Simulation summary

double perovskite LiSr2ReO6 [Fm-3m]
functional: r2SCAN
unit cell volume: 483.2 Å³
number of formula units Z: 4

cubic Ge1 In1 [Fm-3m]
functional: r2SCAN
unit cell volume (8 atoms): 185.7 Å³
volume per atom: 23.21 Å³

hexagonal Fe3 Ni1 [P6_3/mmc]
functional: PBEsol
unit cell volume (Z = 2): 82.08 Å³

trigonal Cu1 Ga1 Ti6 [P3m1]
functional: r2SCAN
unit cell volume (Z = 3): 387.4 Å³
volume per atom: 16.14 Å³

orthorhombic Ba2 Ge6 Ni1 Pt1 [Amm2]
functional: MACE-MPA-0 (machine-learned potential)
unit cell volume (Z = 2): 431.1 Å³
volume per atom: 21.55 Å³

cubic Co1 Ti1 [Pm-3m]
functional: PBEsol
remark: not the ground state
unit cell volume (2 atoms): 25.33 Å³
volume per atom: 12.66 Å³

tetragonal Lu2 Sn1 Te1 [I-42d]
functional: r2SCAN
unit cell volume: 631.6 Å³
number of formula units Z: 4

Ti2CS MAX phase
functional: PET-OMAD-S (machine-learned potential)
unit cell volume (Z = 2): 96.68 Å³
volume per atom: 12.08 Å³

BaTeS3 [Pnma]
functional: r2SCAN+rVV10
unit cell volume (Z = 4): 564.8 Å³

Mg4PCl5 [P-62m]
functional: PBE
unit cell volume: 250.9 Å³
number of atoms in the cell: 10

tetragonal Ca1 Ir2 Zr1 [P4/mmm]
functional: PBEsol
unit cell volume: 73.52 Å³
number of formula units Z: 1

monoclinic Cl4 Cs1 In2 Tl1 [P2/m]
functional: BLYP
unit cell volume (8 atoms): 313.3 Å³